Formula	Space group	Case	Theory	Remark	Result
Hf5In	P-62m	Zr_Hf defect (next to 10 Hf and 2 In), 1 in 30	PBEsol	-	substitution energy E_sub -0.05 eV
Ag4AsSe5	I4	-	r2SCAN	-	minimum arsenic–selenium bond distance d_min 2.45 Å; minimum silver–selenium bond distance d_min 2.70 Å
LaCuHf2N4	Cmcm	Cu_Hf defect, in equilibrium with the phases into which the crystal would decompose	r2SCAN with HSE06 band edges	-	defect formation energy with EF halfway between the VBM and CBM 2.89 eV
CaAu	Cmcm	-	r2SCAN	metallic, and in good metals electrons carry most of the heat	κel at 300 K from the Wiedemann–Franz relation 49 W/mK; Pugh's ductility index (B/G) 2.66; longitudinal acoustic velocity 3.20 km s⁻¹; sound velocity vT (shear mode) 1.60 km s⁻¹; average elastic wave velocity vm 1.79 km s⁻¹; characteristic Debye temperature Θ 182 K; κL,min 0.41 W/mK
Mg2Pd8As	P4/mmm	-	r2SCAN	-	volume-normalised absorption cross-section of a small spherical particle in water over 400–700 nm 17 μm²/μm³; volume-normalised absorption cross-section of a small spherical particle in water over 700–1350 nm 5.0 μm²/μm³
Ra3CaSn2O6	P-3m1	-	r2SCAN shifted to the HSE06 gap	-	n∞ 2.12; ion-clamped dielectric constant 4.50; 589 nm refractive index 2.26; birefringence in the long-wavelength limit 0.078; Δn(589 nm) 0.182; energy at which direct absorption first reaches 1 per micrometre 2.82 eV
C7H7NO2	P2_1	-	r2SCAN+rVV10	-	me*[010] 2.0 m_0; conduction-band effective mass normal to the (001) plane 2.5 m_0; effective mass of electrons along the crystallographic a axis 13 m_0
Pnma LaScO3(100) on Pm-3m NiAl(110)	-	-	r2SCAN+rVV10	an idealized interface; this method failed its lab check	ion-relaxed inverse interfacial capacitance Ci⁻¹ 0.8 m²/F; interface contribution to EOT (relaxed ions) 0.3 Å